Simulation summary

formula	symmetry	method	remark	result
AlCl₃ (aluminum chloride)	C2/m	r2SCAN+rVV10	-	first-neighbor distance r(Al–Cl) 2.32 angstrom
Cs₂UF₆	P-3m1	r2SCAN+U	-	ΔE_hull 43 meV/atom; calculated density 5.42 g/cm3
Al₄NPAs₂	P-4m2	GGA-PBEsol	-	softest optical mode frequency at q = 0 (negative if unstable) 83.10 cm⁻¹
C₄H₁₂Cl₄Se₂Te	P2₁/c	r2SCAN+rVV10	-	hydrostatic pressure coefficient of the energy gap -9.7 meV/GPa; theoretical dE_g/d ln V 0.10 eV; theoretical dE_g^dir/d ln V 0.41 eV; bulk modulus (K) 10.6 GPa
Cs₂CaH₄	I4/mmm	r2SCAN meta-GGA	-	hydrostatic pressure coefficient of the energy gap -40.9 meV/GPa; theoretical dE_g/d ln V 0.67 eV; theoretical dE_g^dir/d ln V 0.56 eV; bulk modulus (K) 16.4 GPa
CuAuZn₃	Cmcm	r2SCAN meta-GGA	-	first-neighbor distance r(Cu–Zn) 2.65 angstrom; first-neighbor distance r(Au–Zn) 2.67 angstrom; first-neighbor distance r(Zn–Zn) 2.67 angstrom
Ti3Fe4Ga	P4/mmm	r2SCAN meta-GGA	-	first-neighbor distance r(Fe–Ga) 2.53 angstrom; first-neighbor distance r(Ti–Fe) 2.62 angstrom
BaFe₂Sb₂	I4/mmm	TM	not the ground state	atomic volume 23 Å3/atom